Computed values

Formula; Space group; Case; Theory; Result
Ti3IrCu2; Cmmm; -; DFT-r2SCAN; "energy above hull (E_hull) 53 meV atom⁻¹; atomization energy per atom 5.23 eV/atom; total density of states (TDOS) at E_F 0.74 per eV per atom; band-structure Sommerfeld coefficient γ_band 10.44 mJ/(mol K²); crystallographic density D_x 8.87 g cm⁻³; ΔE_f with SOC -0.401 eV/atom"
Ba2Pt2In3Sn; Cm; -; DFT-r2SCAN; "energy above hull (E_hull) 14 meV atom⁻¹; atomization energy per atom 4.02 eV/atom; total density of states (TDOS) at E_F 0.51 per eV per atom; band-structure Sommerfeld coefficient γ_band 9.60 mJ/(mol K²); crystallographic density D_x 8.57 g cm⁻³; ΔE_f with SOC -0.771 eV/atom"
AuAg₂SiS₄; I4̄2m; -; DFT-r2SCAN; "energy above hull (E_hull) 92 meV atom⁻¹; atomization energy per atom 3.50 eV/atom; total density of states (TDOS) at E_F 0.74 per eV per atom; band-structure Sommerfeld coefficient γ_band 13.92 mJ/(mol K²); crystallographic density D_x 5.49 g cm⁻³; ΔE_f with SOC -0.293 eV/atom"
Ba₂Hf₂O₂F₁₀; C2/m; -; a learned potential, harmonic, at constant volume, on a structure that the potential relaxed and DFT didn't; constant-volume heat capacity C_V at 298 K (MLIP, harmonic approximation) 336 J/(mol K)
Zr3VS3Se5; P3m1; -; PBEsol+DMFT; Sommerfeld coefficient γ 13.75 mJ/(mol K²)
spinel Ti₂MgO₄; -; +2% biaxial strain in the (110) plane; PBEsol+DMFT; Sommerfeld coefficient γ 24.080 mJ/(mol K²)
Nb₂WS₆; P6̄m2; at 2 GPa; PBEsol+DMFT; Sommerfeld coefficient γ 14.913 mJ/(mol K²)
CdPb₂STe₂; P3̄m1; -; DFT-PBEsol; "lowest optical-branch frequency at the BZ center (negative for an imaginary mode) 48.50 cm⁻¹; average linear thermal expansion coefficient at 300 K 19.72 ppm/K; overall Grueneisen parameter (T = 300 K) 2.224; molar heat capacity at constant pressure and 300 K 152.88 J/(mol K); standard entropy at 298.15 K 300.90 J/(mol K)"